## molybdenum nickel phosphide (MoNiP) [P-62m], Cu on the Ni site (CuNi), 1-in-9 replacement
PET-OMat-S (machine-learned potential) results
substitution energy: 1.07 eV

## Al<sub>2</sub>In<sub>3</sub>PAs<sub>4</sub> [Cm], Cd on the Al site (CdAl) (site 2 of 2), 1-in-6 replacement
PET-OMat-S (machine-learned potential) results
substitution energy: 0.94 eV

## Cd3Zn3S4Se2 [P3m1], Ga substituting for Cd (site 2 of 3), 1 in 9
DFT (PBEsol) results
remark: doubtful
substitution energy: 0.68 eV

## Al<sub>2</sub>MnCu intermetallic [P4/mmm], Ni on the Cu site (NiCu), 1-in-8 replacement
MACE-MPA-0 (machine-learned potential) results
substitution energy: -0.90 eV

## mercury zinc sulfide (HgZnS<sub>2</sub>) [P3m1], As on the S site (AsS) (site 1 of 6), 1-in-18 replacement
DFT (PBEsol) results
substitution energy: 1.61 eV

## A15 Nb3Ge [Pm-3n], As substituting for Ge, 1 in 8
DFT-LDA results
remark: doubtful: it includes the strain energy of another functional's geometry
substitution energy: -0.32 eV

## platinum palladium silicide (Pt<sub>5</sub>PdSi<sub>3</sub>) [C2], Ni on the Pd site (NiPd), 1-in-4 replacement
PET-OMat-S (machine-learned potential) results
substitution energy: 0.41 eV

## alpha-Ge<sub>3</sub>N<sub>4</sub>, S on the N site (SN) (site 1 of 4), 1-in-16 replacement
DFT (PBE) results
remark: doubtful: it includes the strain energy of another functional's geometry
substitution energy: 2.67 eV